Computed values

* Ag2 Zn1 (I4/mmm): DFT (r2SCAN) interband ε2 (3 eV) 5.3, interband ε2 (5 eV) 3.6
* Al1 La2 Pd4 Sn1 (P-3m1): DFT (r2SCAN) interband ε2 (3 eV) 9.6, interband ε2 (5 eV) 7.7
* Ba1 Bi2 Hf1 (R-3m): r2SCAN+rVV10 interband ε2 (3 eV) 9.8, interband ε2 (5 eV) 9.4
* LaYIn6 (P-6m2): DFT (r2SCAN) interband ε2 (0.5 eV) 84, interband ε2 (0.75 eV) 59, interband ε2 (1 eV) 64, interband ε2 (1.25 eV) 57, interband ε2 (1.5 eV) 47, interband ε2 (2 eV) 26